With r2SCAN, we obtain for Zr₂O (space group Pnnm) a unit cell volume of 95.28 Å³ and a number of formula units Z of 2.

With PET-OMAD-S (machine-learned potential), we obtain for TiNiSi2 (space group P4/mmm) a unit cell volume (Z = 1) of 49.37 Å³.

Calculations on WMoN (space group P4/nmm) with PBEsol yield a unit cell volume of 70.53 Å³ and a number of formula units Z of 2.

With PBEsol, we obtain for Hf₄Cu₄Sn₂Si₂AsP₃ (space group Fmm2) a unit cell volume of 1015 Å³ and a number of formula units Z of 4.